Calculated properties

CrCaLiF6 (space group P-31c, trigonal) / r2SCAN+U (remark: the magnetic order is undecided) / net moment: 0.33 μB per atom
Ge2O (space group P-3m1, trigonal) / HSE06 / lowest optical phonon at the zone centre (negative if imaginary): -263.3 cm⁻¹
Ag2BaSiSe4 (space group I222, orthorhombic) / r2SCAN+rVV10 / elastic constant (C11): 98.9 GPa / elastic constant (C12): 46.6 GPa / elastic constant (C13): 33.5 GPa / elastic constant (C22): 53.3 GPa / elastic constant (C23): 26.1 GPa / elastic constant (C33): 52.3 GPa
Ga8Ag3Er3 (space group Immm, orthorhombic) / r2SCAN (remark: without LO-TO splitting) / top optical phonon: 244 cm⁻¹
NbUKO6 (space group Pnma, orthorhombic) / r2SCAN / distance to the next valence band: 0.00 eV
ordered V5Ge1.5Si1.5 (space group Fmm2, orthorhombic) / PBEsol / energy of formation: -0.52 eV per atom
orthorhombic FeP2(010) on an orthorhombic MgB7(011) substrate / r2SCAN+rVV10 / work of separation: 2.34 J/m² / shortest distance across: 1.90 Å / interface dipole: 0.158 eV
RbSrCl3 (space group Pnma) / r2SCAN+rVV10 / mean electron mass: 0.43 electron masses
PdPt2F9 (space group C2) / r2SCAN and PBEsol+U / strongest infrared line: 468 cm-1 / strongest infrared line's intensity: 1949 km/mol / total infrared intensity: 6448 km/mol / highest polar longitudinal frequency: 608 cm-1
AuRu4Sc5 (space group P4/mmm, tetragonal) / r2SCAN / density: 8.15 g/cm³ / energy above competing phases: 5 meV/atom / cohesive energy: 5.54 eV/atom / states at Fermi level: 0.47 per eV per atom
tetragonal La2O2Te(101) on an orthorhombic Ag2GeS3(100) substrate / r2SCAN+rVV10 / work of separation: 0.83 J/m² / shortest distance across: 2.29 Å / interface dipole: -2.44 eV
cubic Laves phase Co2Y / r2SCAN / site moments (Y): -0.33 μB / site moments (Co): 1.47 μB
Ga2InBN4 (space group Pm, monoclinic) / r2SCAN / lowest optical phonon at the zone centre (negative if imaginary): -347.3 cm⁻¹
Cu5Ge (space group Cmmm, orthorhombic) / r2SCAN / nearest neighbours (Cu–Cu): 2.51 Å / nearest neighbours (Cu–Ge): 2.56 Å
MgSrSF2 (space group P4mm, tetragonal) / r2SCAN / strongest Raman line: 221 cm-1 / strongest Raman line percent of area: 35 / strongest Raman line efficiency: 8.7 ×10⁻⁹ per cm per sr / total Raman efficiency: 25 ×10⁻⁹ per cm per sr / mean electronic permittivity: 3.06
RhLiF6 (space group R-3, rhombohedral) / r2SCAN / vibrational free energy (50 K): 57 meV/atom / vibrational free energy (100 K): 54 meV/atom / vibrational free energy (200 K): 42 meV/atom / vibrational free energy (298 K): 21 meV/atom / vibrational free energy (600 K): -79 meV/atom / vibrational free energy (1000 K): -269 meV/atom
Al3DyCl12 (space group P3112, trigonal), Zr replacing Dy, at the defect's most favorable μ limit / r2SCAN+rVV10 with HSE06 band edges / formation energy with Fermi level at valence band top (charge +1): -2.03 eV / formation energy with Fermi level at valence band top (charge 0): 0.53 eV / formation energy with Fermi level at valence band top (charge -1): 5.39 eV
chromium(III) sulfide (space group R-3m, rhombohedral) / r2SCAN+rVV10 / volume: 18.8 Å³ per atom
Co3Sn2 (space group Pnma), 119Sn Mössbauer spectrum / r2SCAN / mean isomer shift against CaSnO3 or SnO2: 1.64 mm/s
Mn6S4SeTe (space group Cm, monoclinic), uniaxial strain ε = +1.5% along [001] / SevenNet-0 (machine-learned potential) (remark: not the ground state) / energy relative to the unstrained cell: 0.754 meV/atom / uniaxial stress, positive in tension: 0.669 GPa
Ti6AgGe (space group P-6m2) / r2SCAN / volume: 16.4 Å³ per atom
Ta2Hf2C3 (space group C2/m, monoclinic) / r2SCAN / field gradient Vzz (Hf): -15.5 ×10²¹ V/m² / field gradient's asymmetry (Hf): 0.40 / quadrupole coupling size (Hf): 1261 MHz / highest NQR line (Hf): 266 MHz / field gradient Vzz (Ta): 10.8 ×10²¹ V/m² / field gradient's asymmetry (Ta): 0.18
rhombohedral Sb(0001) on a X1-La2SiO5(100) substrate / r2SCAN+rVV10 (remark: this method failed a lab check: work of separation) / work of separation: 0.379 J/m²
lead sesquioxide(01-18) (space group R-3, rhombohedral), Pb-terminated, with a half-occupied layer of O, a half-occupied layer of O, Pb, a half-occupied layer of O, Pb, a half-occupied layer of O, Pb, 2 O and Pb beneath, from the bulk band edges / r2SCAN / surface ionization energy: 5.78 eV
Mg2AsN3 (space group Cmc21, orthorhombic), antisite N on the As sublattice, in equilibrium with the competing phases the host would decompose into / r2SCAN with HSE06 band edges / formation energy with Fermi level in mid gap: 5.67 eV
Pb3NiTm5 (space group P63/mcm, hexagonal) / r2SCAN / reflectance (450 nm): 51 % / reflectance (550 nm): 45 % / reflectance (633 nm): 51 % / reflectance (650 nm): 51 %
iron phosphate (space group P-1, triclinic) / r2SCAN+U / Curie Weiss temperature: -111 K [observed: FePO4 (trigonal, P3121): Curie-Weiss temperature -60 K]
ZnPd3Sr2Si4 (space group P-4m2, tetragonal) / r2SCAN / elastic constant (C11): 165 GPa / elastic constant (C12): 47.4 GPa / elastic constant (C13): 77.3 GPa / elastic constant (C33): 148 GPa / elastic constant (C44): 54.4 GPa / elastic constant (C66): 28.1 GPa
TaCo6Ti5 (space group Cmmm), at 10 GPa / SevenNet-l3i5 (machine-learned potential) / volume: 12.7 Å³ per atom
SrRaS2 (space group R-3m, rhombohedral) / HSE06 / calculated band gap: 3.26 eV
GaCo4Fe3 (space group P4/mmm, tetragonal) / r2SCAN with spin–orbit coupling / orbital moments (spins along c, Co): 0.051 μB / orbital moments (spins along a, Co): 0.050 μB
CaMgRu2Ge2 (space group P4mm), 99Ru Mössbauer spectrum / r2SCAN / isomer shift against Ru metal (Ru): -0.47 mm/s / quadrupole coupling (Ru): 0.54 mm/s / field gradient Vzz (Ru): 6.93 ×10²¹ V/m² / field gradient's asymmetry (Ru): 0.39